Ba2Nb5O9 (space group P4/mmm) | PBEsol+DMFT | γ_el: 9.25 mJ/(mol K²)